Ta9Cu (Cmmm), constrained to the V9Cu lattice; DFT-r2SCAN; mean nearest-neighbor separation 2.488 Å; mean distance d_avg of the 14 nearest atoms from the Ta site 2.760 Å
(0001)-oriented NiGeO3 surface (R-3), t_film = 18.2 Å; DFT-HSE06; mean nearest-neighbor separation 1.887 Å; film thickness measured between the outermost atomic centers 16.82 Å; min. internuclear distance 1.848 Å